Fe2O(OH)2Cl2 (space group C2/m) by r2SCAN+rVV10 -> formation energy from the elements -1.26 eV/atom
ThAlSi (space group P-6m2) by r²SCAN -> formation energy from the elements -0.59 eV/atom
ZrMoGa (space group No. 139) by r²SCAN -> formation energy from the elements -0.46 eV/atom
LiBaInP2 (space group I-4m2) by HSEsol -> formation energy from the elements -0.88 eV/atom
Pb<sub>2</sub>SnSTe<sub>2</sub> (space group No. 164) by PET-OMAD-S (machine-learned potential) -> formation energy from the elements -0.39 eV/atom
NdRh₂In₇ (space group P4/mmm) by r²SCAN -> formation energy from the elements -0.54 eV/atom
ordered W<sub>0.25</sub>Mo<sub>0.75</sub>Si<sub>2</sub> (space group No. 123) by r²SCAN -> formation energy from the elements -0.43 eV/atom
PtAl<sub>5</sub> (space group No. 123) by SevenNet-l3i5 (machine-learned potential) -> formation energy from the elements -0.35 eV/atom
UAl3C3 (space group P63/mmc) by r2SCAN+rVV10 -> formation energy from the elements -0.32 eV/atom
Cr<sub>4</sub>BeB<sub>4</sub> (space group No. 71) by PBE -> formation energy from the elements -0.46 eV/atom
Al3Ag (space group P4/mmm) by MACE-MPA-0 (machine-learned potential) -> formation energy from the elements -0.02 eV/atom
KSmZrO<sub>4</sub> (space group No. 7) by r2SCAN+rVV10 -> formation energy from the elements -3.25 eV/atom